Q: What does r2SCAN give for a neutral Sc monovacancy (V_Sc) in Sc5Pd4Ag (space group P4/mmm) (Wyckoff position 2g (0, 0, 0.39), Sc-rich limit)?
A: The unrelaxed formation energy is 2.35 eV and the change of net moment is 0.0 μB.

Q: What does r2SCAN give for a neutral Sr monovacancy (V_Sr) in Sr2Ru7O18 (space group P-1) (Sr-rich limit)?
A: The unrelaxed formation energy is 8.80 eV and the change of net moment is 0.2 μB.

Q: What does r2SCAN give for a neutral Ir vacancy in In6IrO12 (space group R-3) (Ir-rich)?
A: The unrelaxed formation energy is 11.93 eV and the change of net moment is 5 μB.

Task: estimate the r²SCAN+U result for a neutral O monovacancy (V_O) in A-site-ordered perovskite BaLaCo2O6 (Wyckoff 1d, x = 0.5, y = 0.5, z = 0.5, oxygen-rich growth conditions).
Answer: unrelaxed formation energy 1.60 eV and change of net moment 0.0 μB

Task: estimate the r2SCAN result for a neutral Zr vacancy in Zr3Co (space group Cmcm) (site 8f at 0 0.37 0.06, Zr-rich).
Answer: unrelaxed formation energy 3.13 eV and change of net moment 0.5 μB

Task: estimate the r2SCAN result for a neutral O monovacancy (V_O) in LaGdHf2O7 (space group Imma) (4e (0, 0.25, 0.83), O-rich environment).
Answer: unrelaxed formation energy 6.73 eV and change of net moment 0.0 μB

Task: estimate the r²SCAN+rVV10 result for a neutral Zn vacancy in CdZn4Te4S (space group Imm2) (site 4d at 0 0.2 0.05, Zn-rich).
Answer: unrelaxed formation energy 2.95 eV and change of net moment 0.0 μB

Q: What does r2SCAN give for a neutral Cu monovacancy (V_Cu) in γ-TiCu (Cu-rich limit)?
A: The unrelaxed formation energy is 1.44 eV and the change of net moment is 0.0 μB.

Task: estimate the r2SCAN result for a neutral Y monovacancy (V_Y) in Y3Pd4 (space group R-3) (Y-rich limit).
Answer: unrelaxed formation energy 3.55 eV and change of net moment 0.0 μB

Task: estimate the r2SCAN result for a neutral Zr monovacancy (V_Zr) in Zr3ZnN (space group Cmcm) (Wyckoff site 8f, x = 0, y = 0.37, z = 0.05, Zr-rich chemical potential).
Answer: unrelaxed formation energy 3.85 eV and change of net moment 0.0 μB

Task: estimate the r²SCAN+U result for a neutral Fe monovacancy (V_Fe) in cubic perovskite BaFeO3 (Fe-rich limit).
Answer: unrelaxed formation energy 8.62 eV and change of net moment -6.3 μB

Q: What does r²SCAN+rVV10 give for a neutral O monovacancy (V_O) in Sr2Bi2O2Te3 (space group C2/m) (O-rich limit)?
A: The unrelaxed formation energy is 4.27 eV and the change of net moment is 0.0 μB.

Task: estimate the r2SCAN result for a neutral Ni monovacancy (V_Ni) in CoNi3Si4 (space group P21/m) (2e (0.51, 0.25, 0.6), Ni-rich environment).
Answer: unrelaxed formation energy 2.34 eV and change of net moment 0.0 μB

Q: What does r2SCAN give for a neutral Cu monovacancy (V_Cu) in CuGeO3 (copper metagermanate) (space group R-3) (Cu-rich limit)?
A: The unrelaxed formation energy is 4.48 eV and the change of net moment is 1 μB.

Task: estimate the r2SCAN result for a neutral vacancy (V_Hf) in hcp hafnium metal (Hf-rich limit).
Answer: unrelaxed formation energy 2.63 eV

Q: What does r2SCAN give for a neutral Sr monovacancy (V_Sr) in K2NiF4-type SRO214 (Sr-rich limit)?
A: The unrelaxed formation energy is 6.92 eV and the change of net moment is 2.1 μB.

Task: estimate the r2SCAN result for a neutral O monovacancy (V_O) in Ba2ZrSnO6 (space group Fm-3m) (O-rich limit).
Answer: unrelaxed formation energy 5.96 eV and change of net moment 0.0 μB

Q: What does r2SCAN give for a neutral Fe monovacancy (V_Fe) in μ-Nb6Fe7 (space group R-3m) (lattice site 3a (0 0 0), μ_Fe at the Fe-rich limit)?
A: The unrelaxed formation energy is 2.64 eV and the change of net moment is 3.7 μB.

Task: estimate the r2SCAN result for a neutral Zr vacancy in Zr2Co21B6 (space group Fm-3m) (Zr-rich).
Answer: unrelaxed formation energy 4.18 eV and change of net moment 2.7 μB

Task: estimate the r²SCAN+rVV10 result for a neutral Sb monovacancy (V_Sb) in SrMn2Sb2 (space group P-3m1) (Sb-rich limit).
Answer: unrelaxed formation energy 3.99 eV and change of net moment 1 μB

Task: estimate the r2SCAN result for a neutral N monovacancy (V_N) in Ti4Mn2N (space group Fd-3m) (N-rich limit).
Answer: unrelaxed formation energy 4.36 eV and change of net moment -1.5 μB

Q: What does r²SCAN+rVV10 give for a neutral P vacancy in In7GaP8 (space group F-43m) (site 16e at 0.88 0.88 0.88, P-rich)?
A: The unrelaxed formation energy is 3.23 eV and the change of net moment is 1 μB.

Task: estimate the r2SCAN result for a neutral La monovacancy (V_La) in LaCrGe3 (space group P63/mmc) (La-rich limit).
Answer: unrelaxed formation energy 3.51 eV and change of net moment 0.1 μB

Q: What does r2SCAN give for a neutral Pt vacancy in Ba5Pt2O9 (space group P321) (site 2d at 1/3 2/3 0.9, Pt-rich)?
A: The unrelaxed formation energy is 6.73 eV and the change of net moment is 4 μB.